Calculated properties

According to PET-OMat-S (machine-learned potential), V$_8$NiPd (Cmmm, no. 65) (remark: doubtful: the cell and its end members may not have kept one structure) has an energy of mixing from V4Pd and V4Ni in the I4/mmm structure of 14.44 meV/atom.